Computed values

Q: What does r²SCAN give for Cu3NbSe2S2 (Cmm2) (remark: signs depend on the cell's orientation)?
A: The ionic Pockels tensor component r51^ion is 0.05 pm/V, the ionic Pockels tensor component r13^ion is 0.17 pm/V, the ionic Pockels tensor component r23^ion is -0.07 pm/V, the ionic Pockels tensor component r42^ion is -0.12 pm/V and the ionic Pockels tensor component r33^ion is -0.03 pm/V.

Q: What does HSE give for Ce2NOCl (P3m1) (ordering with P3m1 symmetry, 100% of pairs unlike)?
A: The maximum local spin moment is 0.878 Bohr magnetons.

Q: What does r²SCAN give for RbAtF2 (R-3m)?
A: The electron mass m* in the basal (ab) plane is 1.1 mₑ and the m_e* along c is 0.59 mₑ.

Q: What does BEEF-vdW give for neutral nitrogen at an interstitial site in Al2CuNb (P4/mmm) (32-site supercell)?
A: The electronic density of states near the Fermi level (within about 0.4 eV) is 0.307 states/eV per atom.

Task: estimate the HSE result for Tc2CoO8 (P-3m1).
Answer: calculated E_g (direct) 3.25 eV

Q: What does r²SCAN give for NbSrF7 (P2_1/m)?
A: The average phonon frequency of the Sr atoms is 125 1/cm, the average phonon frequency of the Nb atoms is 294 1/cm and the average phonon frequency of the F atoms is 314 1/cm.

Task: estimate the GW (G₀W₀@r2SCAN) result for Ag2S (Cmcm).
Answer: renormalisation factor Z at the valence-band maximum 0.76

Q: What does G₀W₀@r2SCAN give for Zr2Se3 (R-3c) (start: r²SCAN)?
A: The hot-electron lifetime at 2 eV (G0W0) is 2.2 fs, the single-shot GW inelastic MFP of excited electrons at 2 eV is 0.4 nm, the G0W0 hole lifetime at 2 eV is 11.4 fs, the hole IMFP at 2 eV (G0W0) is 2.4 nm and the single-shot GW inelastic MFP of excited electrons at 5 eV is 0.7 nm.

Q: What does r2SCAN+U give for CoZnF6 (R-3)?
A: The energy above the convex hull is 0.0 meV per atom and the mass per unit volume is 4.40 g/cm³.

Q: What does r²SCAN give for PtCo2Ti2 (Cmcm)?
A: The average Ti Bader charge is 1.41 e, the average Co Bader charge is -0.64 e and the average Pt Bader charge is -1.55 e.

Q: What does r²SCAN give for BaRh3P2 (C2/m)?
A: The unscreened Drude plasma frequency ħω_p is 2.51 eV, the unscreened plasma energy (minimum over polarisation directions) is 1.60 eV, the lowest plasmon energy is 15.95 eV, the −ε_1/ε_2 at 633 nm is 0.05, the solar-weighted absorptance of an optically thick sample is 47 % and the VLT (10 nm film) is 28 %.

Task: estimate the r²SCAN result for AuPtHf (P4/mmm).
Answer: DOS at E_F 0.34 per eV per atom